First-principles data

[PBE+D2] h-boron nitride (P6_3/mmc): unit cell volume = 33.86 Å³, number of atoms in the cell = 4, volume per atom = 8.465 Å³
[PBEsol] BaCuAs (I4_1md): unit-cell volume (Z = 4) = 290.1 Å³, volume per atom = 24.18 Å³
[PBE+D3(BJ)] Bi2OS2 (P4/nmm): cell volume V (10 atoms) = 216.0 Å³
[r2SCAN+U] aluminum vanadate (AlVO4) (C222_1): unit cell volume (Z = 4) = 486.2 Å³, volume per atom = 20.26 Å³
[PET-OMat-S (machine-learned potential)] aluminum phosphide (AlP) (Cmc2_1): volume of the conventional unit cell (8 atoms) = 167.1 Å³, volume per atom = 20.89 Å³
[PBE0] WAl4 (Cm): unit cell volume (30 atoms) = 477.3 Å³, volume per atom = 15.91 Å³
[PET-MAD-S 1.6 (machine-learned potential)] NaTaN2 (I-42d): conventional cell volume (16 atoms) = 252.4 Å³
[r2SCAN] VPd3 (P6_3/mmc): unit cell volume (8 atoms) = 115.6 Å³, volume per atom = 14.45 Å³